Calculated properties

Within r²SCAN+U, Cs5Co2O7 (Fmmm) is found to have a volume of the conventional unit cell (56 atoms) of 1432 Å³.
monoclinic Ag1 Cu1 P2 Rb4 (C2/m) was studied in r²SCAN+rVV10, where its volume of the conventional unit cell equals 470.1 Å³, its number of formula units Z equals 2 and its volume per atom equals 29.38 Å³.
CaTaO3 (I4/mcm) was studied in PBE, where its volume of the conventional unit cell equals 253.7 Å³ and its number of atoms in the cell equals 20.
trigonal As5 Cs3 O9 (P31m) was studied in r2SCAN, where its volume of the conventional unit cell (Z = 1) equals 386.6 Å³.
Within SevenNet-0 (machine-learned potential), trigonal C4 Ge2 Hf1 Si5 (P3m1) is found to have a volume of the conventional unit cell of 170.9 Å³, a number of atoms in the cell of 12 and a volume per atom of 14.24 Å³.
B3 zinc monoxide was studied in WC, where its volume of the conventional unit cell (Z = 4) equals 94.62 Å³.
monoclinic Hf3 S4 Se6 Ti2 (Cm) was studied in rVV10, where its volume of the conventional unit cell equals 700.4 Å³ and its number of formula units Z equals 2.
AuLi2AsTe4 (P-42m) was studied in SevenNet-l3i5 (machine-learned potential), where its volume of the conventional unit cell (Z = 1) equals 239.0 Å³.
Within PET-OMat-S (machine-learned potential), orthorhombic As3 B2 Bi1 In2 (Fmm2) is found to have a volume of the conventional unit cell (32 atoms) of 729.1 Å³.
Rb2SnBr4Cl2 (I4/mmm) was studied in PBEsol, where its volume of the conventional unit cell (18 atoms) equals 573.0 Å³.
Within r2SCAN, orthorhombic Au5 Mn1 (Pmmn) is found to have a volume of the conventional unit cell (Z = 2) of 206.8 Å³ and a volume per atom of 17.23 Å³.
monoclinic O6 Pb1 Sr2 Zr1 (C2/m) was studied in SevenNet-0 (machine-learned potential), where its volume of the conventional unit cell (Z = 2) equals 297.3 Å³.
Within PET-OMat-S (machine-learned potential), α-tungsten monoboride is found to have a volume of the conventional unit cell of 168.1 Å³ and a number of atoms in the cell of 16.
trigonal SbBr3 (antimony(III) bromide) (P-31m) was studied in r²SCAN+rVV10, where its volume of the conventional unit cell equals 267.5 Å³ and its number of formula units Z equals 2.
Within r²SCAN+SOC, Zr2GeC MAX phase is found to have a volume of the conventional unit cell of 132.5 Å³ and a number of formula units Z of 2.
orthorhombic Al1 Cu1 Mn1 Ni5 (Immm) was studied in r2SCAN, where its volume of the conventional unit cell equals 178.9 Å³, its number of atoms in the cell equals 16 and its volume per atom equals 11.18 Å³.
Within LDA, CuPt-ordered GaAlAs2 is found to have a volume of the conventional unit cell (hexagonal axes) of 268.3 Å³ and a number of formula units Z of 3.
tetragonal Cs2 Hg2 K1 Rb1 Te2 (P4_222) was studied in PBEsol, where its volume of the conventional unit cell (16 atoms) equals 633.5 Å³.
Within MS2, cubic Na1 Zr63 (Im-3m) is found to have a volume of the conventional unit cell (Z = 2) of 2909 Å³ and a volume per atom of 22.73 Å³.
rhombohedral potassium iodate was studied in r²SCAN+rVV10, where its volume of the conventional unit cell (hexagonal axes, 15 atoms) equals 258.2 Å³.
Within optB88-vdW, monoclinic Pd1 Pt1 S2 Te2 (Pm) is found to have a volume of the conventional unit cell of 133.9 Å³ and a number of formula units Z of 1.
monoclinic Ca3 Ni2 Sr2 (C2/m) was studied in PET-OMat-S (machine-learned potential), where its volume of the conventional unit cell (Z = 2) equals 437.9 Å³.
orthorhombic Ba2 Cl5 (Ibam) was studied in r2SCAN, where its volume of the conventional unit cell equals 792.1 Å³ and its number of atoms in the cell equals 28.
Within rev-vdW-DF2, monoclinic Ga2 S4 Te1 (C2/m) is found to have a volume of the conventional unit cell of 328.4 Å³ and a number of formula units Z of 2.